First-principles data

| formula | symmetry | case | method | result |
|---|---|---|---|---|
| ordered Zr0.5Ti1.5Mn3Si | #156 | - | r²SCAN | compression modulus 103 GPa |
| WTi8CrC10 | #12 | neutral Ti vacancy defect (Vac_Ti) (site 2 of 4), supercell of 40 atoms | r²SCAN | D(E) averaged from about 0.4 eV below to about 0.4 eV above E_F 0.279 states/eV per atom; spin polarization near the Fermi level 11.44 %; net spin magnetic moment per cell 3.578 Bohr magnetons; highest spin moment of any atom 2.035 Bohr magnetons |
| Zn5TeSe4 | #160 | - | r²SCAN | band center of the strongest IR absorption 194 1/cm; I_IR of the strongest band 682 km/mol; total IR intensity 1693 km/mol; highest polar LO phonon frequency 243 1/cm |
| HfSe3 | #11 | -0.75% [010] uniaxial strain | HSE06+D3(BJ) | calculated direct band gap 0.936 eV; strain energy 0.597 meV per atom; uniaxial tensile stress (negative in compression) -1.062 GPa |